DFT results

LDA predicts that AlP on +1%-strained Si3Ge (anion first) (remark: positive if it keeps its carrier in the second material) has a valence band offset (VBO) of 0.629 eV and an offset between the conduction band minima of 0.413 eV. PBE predicts that the cation-first junction between InP and underlying GaAs held at +2.5% strain (remark: positive if it keeps its carrier in the second material) has a valence band offset (VBO) of 0.390 eV and an offset between the conduction band minima of 0.209 eV.